First-principles data

formula	symmetry	method	result
Cd3MgSSe3	P3m1	PBEsol	unit cell volume (8 atoms) 214.4 Å³; volume per atom 26.80 Å³
niobium titanium molybdenum nitride NbTi2Mo3N6	P3m1	PBE	cell volume V (12 atoms) 120.6 Å³
mercury niobium fluoride Hg2NbF6	P-31m	r2SCAN+rVV10	unit cell volume (9 atoms) 145.0 Å³
TlAsF6	R-3m	r²SCAN	volume of the conventional unit cell (hexagonal axes) 373.1 Å³; number of atoms in the cell 24
ottemannite (Sn2S3)	-	HSE06	cell volume V (20 atoms) 506.5 Å³
niobium platinum selenide NbPt2Se6	C2/m	PBE+D3(BJ)	volume of the unit cell 382.2 Å³; number of atoms in the cell 18
Sc7B10S2	P-6m2	r²SCAN	unit cell volume 218.7 Å³; number of formula units Z 1; volume per atom 11.51 Å³
TiCu3	P4/mmm	PET-OMAD-S (machine-learned potential)	cell volume (Z = 1) 49.79 Å³; volume per atom 12.45 Å³
magnesium palladium selenide MgPdSe	F-43m	r²SCAN	unit-cell volume 228.6 Å³; number of formula units Z 4
Ga8Ge2As8H9Cl8F	P3m1	r2SCAN+rVV10	volume of the unit cell (Z = 1) 749.5 Å³; volume per atom 20.82 Å³
magnesium silicide Mg3Si2	P4/mbm	PET-OMAD-S (machine-learned potential)	unit-cell volume 188.9 Å³; number of atoms in the cell 10; volume per atom 18.89 Å³
tantalum oxide Ta2O5	Pmm2	PET-OMat-S+D3(BJ) (machine-learned potential)	cell volume V 176.5 Å³; number of atoms in the cell 14; volume per atom 12.61 Å³